Simulation summary

K3Tm2BiSe6 (space group C2/m) by r2SCAN+rVV10 -> mean electron effective mass 0.77 electron masses
NaYS2 (space group R-3m) by r2SCAN -> electron mass (in the ab plane) 0.52 m_e, electron mass (along c) 0.74 m_e
ordered Ge0.5Sn0.5STe (space group P3m1, no. 156) by r2SCAN+D3(BJ) -> lowest optical phonon at the zone centre (negative if imaginary) 21.16 cm⁻¹
RbZn2Sb2(10-10) surface (space group P-3m1, no. 164) by r2SCAN -> surface energy 0.35 J/m²
Rh7Zn (space group Fm-3m) by r2SCAN -> field gradient Vzz (Zn) 0.00 ×10²¹ V/m²
Hg2In4O2SeS4Cl2 (space group P1, no. 1) by r2SCAN+rVV10 -> net magnetic moment 0.00 μB per atom
ordered AgIn0.5Ga0.5Te2 (space group I-4, no. 82) by r2SCAN -> net magnetic moment 0.00 μB per atom
MgInGa6 (space group P4/mmm, no. 123) by r2SCAN -> colour CIELAB (L*) 96, colour CIELAB (a*) 0.00, colour CIELAB (b*) 0.00, colour CIELAB (C*) 0.00
ilmenite MnIrO3 by r2SCAN+U -> formation energy -1.34 eV per atom
amorphous HfO2, point defect Be_{Hf}, mean over sites by HSE06 (remark: this method failed its lab check; a learned potential made the glass) -> transition level above valence band (0/-1) 2.45 eV, transition level below conduction band (0/-1) 3.17 eV, transition level above valence band (-1/-2) 1.33 eV, transition level below conduction band (-1/-2) 4.29 eV, transition level above valence band (0/-2) 1.89 eV, transition level below conduction band (0/-2) 3.73 eV
RbLiZnSe2 (space group I-4m2, no. 119) by mBJ (remark: doubtful) -> hole mass (harmonic mean over directions) 0.938 m_e
ZrP2 (space group P6/mmm, no. 191) by r2SCAN -> lowest optical phonon at the zone centre (negative if imaginary) 69.64 cm⁻¹